[r2SCAN meta-GGA] Cu2InGaSe4 (I-4): formation energy = -0.56 eV per atom